DFT results

| Crystal | Symmetry | System | Theory | Seebeck coefficient at 600 K and a carrier concentration of 1e+18 cm⁻³ [μV/K] | Seebeck coefficient at 600 K and a carrier concentration of 1e+19 cm⁻³ [μV/K] | Seebeck coefficient at 600 K and a carrier concentration of 1e+20 cm⁻³ [μV/K] |
|---|---|---|---|---|---|---|
| Sr2AlSbO6 | Fm-3m | electrons | HSE06 with spin–orbit coupling | -437 | -244 | -88 |